Simulation summary

## Sr2Pd4GeAs3 (P-4m2)
DFT (r2SCAN) results
formation energy from the elements: -0.8 eV per atom